DFT results

NaInP2S7 [C2] by r2SCAN shifted to the HSE06 gap => energy at which direct absorption first reaches 1 per micrometre 3.28 eV, calculated offset of the absorption onset above the band gap 0.28 eV, energy at which direct absorption first reaches 10 per micrometre 3.50 eV, α at 589 nm (direct transitions only) 0.00 per μm, ideal solar cell efficiency for a 0.5 μm thick absorber with direct absorption only 2.8 %
Ba2Sm2Fe4O11 [Cmmm, No. 65] by r2SCAN+U shifted to the HSE06 gap (remark: 4f levels left out) => energy at which direct absorption first reaches 1 per micrometre 3.63 eV, calculated offset of the absorption onset above the band gap 0.26 eV, energy at which direct absorption first reaches 10 per micrometre 3.76 eV, α at 589 nm (direct transitions only) 0.00 per μm, ideal solar cell efficiency for a 0.5 μm thick absorber with direct absorption only 0.7 %
CsCoCl3·2H2O [Pcca, No. 54] by r2SCAN+U shifted to the HSE06 gap => energy at which direct absorption first reaches 1 per micrometre 4.77 eV, calculated offset of the absorption onset above the band gap 0.09 eV, energy at which direct absorption first reaches 10 per micrometre 5.89 eV, α at 589 nm (direct transitions only) 0.00 per μm, ideal solar cell efficiency for a 0.5 μm thick absorber with direct absorption only 0.0 %
SiOCl2 [P-1, No. 2] by r2SCAN+rVV10 shifted to the HSE06 gap => energy at which direct absorption first reaches 1 per micrometre 7.60 eV, calculated offset of the absorption onset above the band gap 0.46 eV, energy at which direct absorption first reaches 10 per micrometre 8.35 eV, α at 589 nm (direct transitions only) 0.00 per μm, ideal solar cell efficiency for a 0.5 μm thick absorber with direct absorption only 0.0 %
C5HBrClN3S [P21/c, No. 14] by r2SCAN+rVV10 shifted to the HSE06 gap => energy at which direct absorption first reaches 1 per micrometre 2.85 eV, calculated offset of the absorption onset above the band gap 0.02 eV, energy at which direct absorption first reaches 10 per micrometre 2.98 eV, α at 589 nm (direct transitions only) 0.00 per μm, ideal solar cell efficiency for a 0.5 μm thick absorber with direct absorption only 6.4 %
Mg4MnO5 [C2/m, No. 12] by r2SCAN+U shifted to the HSE06 gap => energy at which direct absorption first reaches 1 per micrometre 5.26 eV, calculated offset of the absorption onset above the band gap 1.15 eV, energy at which direct absorption first reaches 10 per micrometre 5.68 eV, α at 589 nm (direct transitions only) 0.00 per μm, ideal solar cell efficiency for a 0.5 μm thick absorber with direct absorption only 0.0 %
Tl3GeF7 [Cm] by r2SCAN+rVV10 shifted to the HSE06 gap => energy at which direct absorption first reaches 1 per micrometre 4.76 eV, calculated offset of the absorption onset above the band gap 0.53 eV, energy at which direct absorption first reaches 10 per micrometre 4.85 eV, α at 589 nm (direct transitions only) 0.00 per μm, ideal solar cell efficiency for a 0.5 μm thick absorber with direct absorption only 0.0 %
K3NaP2O7 [C2221, No. 20] by r2SCAN shifted to the HSE06 gap => energy at which direct absorption first reaches 1 per micrometre 7.66 eV, calculated offset of the absorption onset above the band gap 1.24 eV, energy at which direct absorption first reaches 10 per micrometre 8.39 eV, α at 589 nm (direct transitions only) 0.00 per μm, ideal solar cell efficiency for a 0.5 μm thick absorber with direct absorption only 0.0 %
K3NbF8 [P63mc] by r2SCAN shifted to the HSE06 gap => energy at which direct absorption first reaches 1 per micrometre 5.41 eV, calculated offset of the absorption onset above the band gap 0.51 eV, energy at which direct absorption first reaches 10 per micrometre 7.74 eV, α at 589 nm (direct transitions only) 0.00 per μm, ideal solar cell efficiency for a 0.5 μm thick absorber with direct absorption only 0.0 %
Na2ScCl5 [Cmcm, No. 63] by r2SCAN+rVV10 shifted to the HSE06 gap => energy at which direct absorption first reaches 1 per micrometre 5.42 eV, calculated offset of the absorption onset above the band gap 0.33 eV, energy at which direct absorption first reaches 10 per micrometre 5.63 eV, α at 589 nm (direct transitions only) 0.00 per μm, ideal solar cell efficiency for a 0.5 μm thick absorber with direct absorption only 0.0 %
C16H26N2S2 [P-1, No. 2] by r2SCAN+rVV10 shifted to the HSE06 gap => energy at which direct absorption first reaches 1 per micrometre 4.19 eV, calculated offset of the absorption onset above the band gap 0.13 eV, energy at which direct absorption first reaches 10 per micrometre 4.20 eV, α at 589 nm (direct transitions only) 0.00 per μm, ideal solar cell efficiency for a 0.5 μm thick absorber with direct absorption only 0.0 %
MnGeF4 [C2/c, No. 15] by r2SCAN+U shifted to the HSE06 gap => energy at which direct absorption first reaches 1 per micrometre 4.58 eV, calculated offset of the absorption onset above the band gap 0.24 eV, energy at which direct absorption first reaches 10 per micrometre 5.93 eV, α at 589 nm (direct transitions only) 0.00 per μm, ideal solar cell efficiency for a 0.5 μm thick absorber with direct absorption only 0.0 %
Ba5Al2S8 [Cmce] by r2SCAN+rVV10 shifted to the HSE06 gap => energy at which direct absorption first reaches 1 per micrometre 4.02 eV, calculated offset of the absorption onset above the band gap 0.37 eV, energy at which direct absorption first reaches 10 per micrometre 4.70 eV, α at 589 nm (direct transitions only) 0.00 per μm, ideal solar cell efficiency for a 0.5 μm thick absorber with direct absorption only 0.1 %
In5Cl9 [R-3c] by r2SCAN+rVV10 shifted to the HSE06 gap => energy at which direct absorption first reaches 1 per micrometre 3.95 eV, calculated offset of the absorption onset above the band gap 0.27 eV, energy at which direct absorption first reaches 10 per micrometre 4.37 eV, α at 589 nm (direct transitions only) 0.00 per μm, ideal solar cell efficiency for a 0.5 μm thick absorber with direct absorption only 0.1 %
Ti4SnO10 [P-1, No. 2] by r2SCAN shifted to the HSE06 gap => energy at which direct absorption first reaches 1 per micrometre 3.99 eV, calculated offset of the absorption onset above the band gap 0.53 eV, energy at which direct absorption first reaches 10 per micrometre 4.42 eV, α at 589 nm (direct transitions only) 0.00 per μm, ideal solar cell efficiency for a 0.5 μm thick absorber with direct absorption only 0.2 %
LiErIn2Cl6 [P21/c, No. 14] by r2SCAN+rVV10 shifted to the HSE06 gap (remark: 4f levels left out) => energy at which direct absorption first reaches 1 per micrometre 4.34 eV, calculated offset of the absorption onset above the band gap 0.07 eV, energy at which direct absorption first reaches 10 per micrometre 4.60 eV, α at 589 nm (direct transitions only) 0.00 per μm, ideal solar cell efficiency for a 0.5 μm thick absorber with direct absorption only 0.0 %